Calculated properties

[r2SCAN meta-GGA] tetragonal Sc4PdZn3 [P4/mmm, no. 123]: incompressibility = 90 GPa